Calculated properties

* indium mononitride, +1.5% uniaxial strain along [1-100]: GFN1-xTB (tight binding) energy relative to the unstrained cell 1.020 meV/atom, uniaxial stress, positive in tension 1.258 GPa
* CsRbMg2Bi2 [P4mm]: r2SCAN lowest optical phonon at the zone centre (negative if imaginary) 49.51 cm⁻¹
* MgAs2O6 [P-31m], at 300 K: r2SCAN lattice thermal conductivity (a) 25 W/(m K), lattice thermal conductivity (b) 25 W/(m K), lattice thermal conductivity (c) 9.4 W/(m K)
* Cd4Te3S [Pmm2], N substitutional on S: r2SCAN+rVV10 with HSE06 band edges transition level above valence band (0/-1) 0.04 eV, transition level below conduction band (0/-1) 1.31 eV
* CdIn [I4_1/a]: r2SCAN net moment 0.00 μB per atom
* MnGa2SbO8 [Cmmm], Si substitutional on Ga, 1 in 4: r2SCAN spin polarisation near the Fermi level 54.27 %, net spin moment of the cell 5.111 μB, largest spin moment on one atom 2.579 μB
* XeF2 [Fm-3m]: HSE06+D3(BJ) calculated band gap 0.00 eV
* Tm8CoIn3 [P6_3mc]: r2SCAN energy of formation -0.44 eV per atom
* chalcopyrite CuBSe2 [I-42d], Ge substitutional on Cu, 1 in 10: RS-DDH calculated widest gap near the Fermi level 0.840 eV, calculated gap between filled and empty levels 0.339 eV, net spin moment of the cell 0.998 μB, largest spin moment on one atom 0.236 μB
* Sr2Zn2TiN4 [P-1]: r2SCAN energy of formation -0.89 eV per atom
* CoAg2PdIn2 [P3m1]: PET-OMat-S (machine-learned potential) elastic constant C44 20.12 GPa, Poisson's ratio (Hill average) 0.405, longitudinal speed of sound in a polycrystal 3.562 km/s, transverse speed of sound in a polycrystal 1.427 km/s, elastic Debye temperature 185.8 K
* PtTeIBr [P2_1/m]: r2SCAN+rVV10 calculated least direct gap with spin-orbit coupling 0.77 eV
* RbSbO2 [C2/c], p-type carriers: r2SCAN with spin–orbit coupling Seebeck coefficient at 300 K (doping 1e+18 per cm³) 733 μV/K, Seebeck coefficient at 300 K (doping 1e+19 per cm³) 535 μV/K, Seebeck coefficient at 300 K (doping 1e+20 per cm³) 337 μV/K, Seebeck coefficient at 300 K (doping 1e+21 per cm³) 144 μV/K
* GeSi7O16 [P3_121], silicon 2p3/2 core state: HSE06 binding energy from the valence band top 98.76 eV
* jadeite (NaAlSi2O6): r2SCAN mean on site force constant (Na) 70 N/m, mean on site force constant (Al) 293 N/m, mean on site force constant (Si) 760 N/m, mean on site force constant (O) 356 N/m
* MgCo2Al [P4/mmm]: r2SCAN width of hyperbolic range 0.00 eV, mean interband ε2 from 800 to 2500 nm 28